Computed values

* orthorhombic SrCuO$_2$, under 5 GPa: LDA+U density of electronic states g(E) within roughly 0.2 eV on either side of the Fermi level 0.167 states/eV per atom
* MoRuCo4 [F-43m]: PBEsol (remark: doubtful) density of electronic states g(E) within roughly 0.2 eV on either side of the Fermi level 1.577 states/eV per atom, largest local spin magnetic moment μ$_{spin}$ 1.345 μ_B
* YFe2GeSi [I4mm]: LDA density of electronic states g(E) within roughly 0.2 eV on either side of the Fermi level 0.972 states/eV per atom, largest local spin magnetic moment μ$_{spin}$ 0.000 μ_B
* monoclinic MnSnSe$_4$ [P2/m], 2D sheet, thickness 1 layer: PBEsol+SOC density of electronic states g(E) within roughly 0.2 eV on either side of the Fermi level 0.227 states/eV per atom, largest local spin magnetic moment μ$_{spin}$ 3.007 μ_B, maximum absolute m$_{orb}$ over all atomic sites 0.037 μ_B
* orthorhombic NbW$_2$Mo [Immm]: PBEsol density of electronic states g(E) within roughly 0.2 eV on either side of the Fermi level 0.429 states/eV per atom, mean Fermi speed 7.652 10⁵ m/s, arithmetic mean of the Voigt and Reuss shear moduli 124.3 GPa, Young's modulus E in the Hill approximation 324.3 GPa, Poisson's ratio ν$_H$ in the Hill approximation 0.305, speed of sound (longitudinal, polycrystalline) 5.532 km/s
* Mo2ReS8W, 2D sheet, uniaxial strain of +2% parallel to the shortest primitive vector: PBEsol density of electronic states g(E) within roughly 0.2 eV on either side of the Fermi level 0.474 states/eV per atom, strain-induced change in total energy 0.832 meV per atom, uniaxial membrane stress (negative in compression) 0.916 N/m
* triclinic CuCoCl$_3$I [P1]: optB88-vdW density of electronic states g(E) within roughly 0.2 eV on either side of the Fermi level 0.867 states/eV per atom, electron spin polarization in an energy window around E$_F$ -49.12 %, largest local spin magnetic moment μ$_{spin}$ 2.439 μ_B
* D019 MoIr$_3$: AM05 density of electronic states g(E) within roughly 0.2 eV on either side of the Fermi level 0.575 states/eV per atom
* Ti2Cr2CN3 [R-3m], (11-20) surface, 7.4 Å film: r2SCAN density of electronic states g(E) within roughly 0.2 eV on either side of the Fermi level 0.524 states/eV per atom, electron spin polarization in an energy window around E$_F$ 27.07 %, largest local spin magnetic moment μ$_{spin}$ 2.200 μ_B
* monoclinic Ru$_2$CuAl$_3$ [Pm], in the unit cell of Ag$_2$CuAl$_3$: PBEsol density of electronic states g(E) within roughly 0.2 eV on either side of the Fermi level 0.809 states/eV per atom, intraband plasma frequency ω$_p$ (isotropic average) 2.832 eV, directionally averaged resistivity–mean free path product 15.34 10⁻¹⁶ Ω m²
* tetragonal Pt$_5$Ni$_4$Au [P4/mmm]: r2SCAN+rVV10 density of electronic states g(E) within roughly 0.2 eV on either side of the Fermi level 0.860 states/eV per atom, electron spin polarization in an energy window around E$_F$ -56.24 %, largest local spin magnetic moment μ$_{spin}$ 0.970 μ_B
* Ti2RuAl [Immm]: WC density of electronic states g(E) within roughly 0.2 eV on either side of the Fermi level 0.977 states/eV per atom, mean Fermi speed 2.711 10⁵ m/s
* monoclinic ZrPd$_2$NiSi$_4$ [Pm]: PBEsol density of electronic states g(E) within roughly 0.2 eV on either side of the Fermi level 0.364 states/eV per atom
* monoclinic BaSnAs [P2$_1$/m]: PBEsol (remark: doubtful: it relaxed to a cell whose proportions differ from the given one's by over 8%) density of electronic states g(E) within roughly 0.2 eV on either side of the Fermi level 0.550 states/eV per atom
* TiSnTaS6 [R3], +1.6% biaxial strain in the (0001) plane, other dimensions held: optB88-vdW density of electronic states g(E) within roughly 0.2 eV on either side of the Fermi level 0.212 states/eV per atom
* Heusler TiCo$_2$Al, (110)-oriented surface, 4.1 Å thick: WC density of electronic states g(E) within roughly 0.2 eV on either side of the Fermi level 0.702 states/eV per atom, largest local spin magnetic moment μ$_{spin}$ 0.000 μ_B